First-principles data

formula & symmetry & method & remark & result \\
\hline
Fe2Rh5Sn & Pbam & DFT (r2SCAN) & - & total spin moment 9.48 μB per formula unit \\
FeAl & Pm-3m & BEEF-vdW & other calculations of this phase find no net moment & magnetic moment 0.73 μB/formula unit \\
Pb$_{4}$RhLi & I4/mcm & r2SCAN+rVV10 & - & total magnetic moment 0.00 μB per formula unit \\
VTiNb$_{2}$S$_{8}$ & Cm & hybrid DFT (HSE06) & another spin order may be lower & total magnetic moment 2.02 μB per formula unit \\
CuLi$_{5}$S$_{3}$ & I$\bar{4}$m2 & DFT (r2SCAN) & - & magnetic moment per formula unit 0.00 μB \\
CeLaBr$_{6}$ & P$\bar{6}$ & hybrid DFT (HSE06) & - & total magnetic moment 1.00 μB/formula unit \\
MnF$_{2}$ & Fd$\bar{3}$m & DFT (r2SCAN) & - & magnetic moment per formula unit 0.00 μB \\
CaVOS2 & P-1 & DFT (r2SCAN) & - & magnetic moment 0.00 μB per formula unit \\
CuCsO$_{2}$ & Cmcm & hybrid DFT (HSE06) & - & magnetic moment 0.00 μB/formula unit \\
PdNiCo$_{2}$ & P2$_{1}$/m & DFT (r2SCAN) & another spin order may be lower & net magnetic moment 4.88 μB/formula unit \\
In$_{2}$NiNa$_{2}$O$_{5}$ & R3m & r2SCAN+U & - & magnetic moment per formula unit 0.00 μB \\
Ga$_{2}$Mn$_{2}$Ge & P$\bar{3}$m1 & DFT (LDA) & another spin order may be lower & magnetic moment 3.82 μB per formula unit \\
ReP & P213 & DFT (r2SCAN) & - & net magnetic moment 0.00 μB per formula unit \\
VBiCs$_{2}$O$_{6}$ & P2$_{1}$/m & DFT (r2SCAN) & - & magnetic moment 0.00 μB/formula unit \\
zircon-type CrEuO$_{4}$ & - & TASK & - & net magnetic moment 7.00 μB per formula unit \\
SrIrTeO6 & P312 & DFT (r2SCAN) & the magnetic order is undecided & total magnetic moment 0.00 μB/formula unit \\
MnCs$_{2}$Se$_{2}$O$_{6}$ & R$\bar{3}$m & DFT (r2SCAN) & - & total magnetic moment 0.00 μB per formula unit \\
Al$_{21}$CuS$_{32}$ & P$\bar{4}$m2 & r2SCAN+rVV10 & - & total spin moment 0.00 μB per formula unit \\
Sb2PoTe2 & R-3m & r2SCAN+rVV10 & - & magnetic moment 0.00 μB/formula unit \\
C15 Zn$_{2}$Hf & Fd$\bar{3}$m & HSEsol & - & total magnetic moment per formula unit 1.06 μB \\
Cd$_{3}$MgSe$_{4}$ & Pmn2$_{1}$ & r2SCAN+rVV10 & - & total magnetic moment 0.00 μB per formula unit \\
Ni$_{12}$Fe$_{3}$Mn & P4/mmm & DFT (PBE) & another spin order may be lower & magnetic moment 19.21 μB per formula unit \\
VTlO$_{3}$ & Pbcm & DFT (r2SCAN) & - & total magnetic moment per formula unit 0.00 μB \\
high-pressure orthorhombic WO$_{2}$ & - & r2SCAN+U & - & magnetic moment per formula unit 0.00 μB \\